DFT results

MnCu3NaS4 [No. 215] by r2SCAN meta-GGA => states at the Fermi level per eV per atom of its element (Cu 3d) 0.23, states at the Fermi level per eV per atom of its element (Mn 3d) 0.79, states at the Fermi level per eV per atom of its element (S 3p) 0.39
AsPO5 [No. 19] by r2SCAN meta-GGA => bulk modulus 120 GPa
CdMgTe2 [No. 160], uniaxial strain ∥ [0001]: -3% by BEEF-vdW => energy relative to the unstrained cell 4.522 meV/atom, uniaxial stress, positive in tension -1.271 GPa
VKCs2F6 [No. 166] by r2SCAN+U => shear modulus 19.2 GPa, Young's modulus 49.8 GPa, Poisson ratio 0.29, density 4.22 g/cm³, hydrostatic bulk modulus 40.0 GPa, universal anisotropy index 0.36; vs observed: VKCs2F6 (elpasolite, Fm-3m): density 4.2 g/cm³ (powder)
YTlCs2Cl6 [No. 14] by r2SCAN+rVV10 => formation energy -2.31 eV/atom
AlAgSSe [No. 24], Ga_{Al} defect, substituted fraction x = 1/8 by r2SCAN meta-GGA => lattice constant a 5.765 Å, lattice constant b 5.964 Å, lattice constant c 10.63 Å, mean distance from the doped site to its 4 nearest neighbours 2.350 Å, change in volume per atom 0.131 %
YIn3S6 [P21/m] by BSE on r2SCAN => linear dichroism of the S K edge 0.21 Mb, depth of the S K edge's first peak under the conduction band by the Bethe-Salpeter equation 0.1 eV
LiAu2ZnAl [P3m1] by r2SCAN-L => theoretical band gap 0.00 eV
C2H3AgN3O4Re [P-1] by r2SCAN+rVV10 => electron mass within layers 23 m_e, electron density of states mass 12 m_e, effective density of conduction states at 300 K 1e+21 per cm³, distance to the next conduction band 0.00 eV, hole mass 6.4 m_e, hole mass within layers 4.3 m_e
La4RhIr2 [C2/m] by r2SCAN meta-GGA => elastic constant (C11) 72.4 GPa, elastic constant (C12) 50.9 GPa, elastic constant (C13) 43.3 GPa, elastic constant (C22) 102 GPa, elastic constant (C23) 48.0 GPa, elastic constant (C33) 95.2 GPa
NiLaO2 [No. 123], -3% (100) biaxial strain, out-of-plane dimension fixed by DFT (PBEsol) => lowest optical phonon at the zone centre (negative if imaginary) 113.7 cm⁻¹
Mn3Se2S4 [No. 61] by r2SCAN meta-GGA => net magnetic moment 0.00 μB/atom